| formula | symmetry | functional | remark | magnetic moment per formula unit [μB] |
|---|---|---|---|---|
| KGdSeS | P2/m | MGGAC | another spin order may be lower | 7.0 |
| HLi4Si2 | Cmmm, orthorhombic | r2SCAN | - | 0.00 |
| GdLa3O | Pm-3m, cubic | r2SCAN+rVV10 | - | 0.00 |
| MoO4Sc | P-1, triclinic | r2SCANh | - | 0.00 |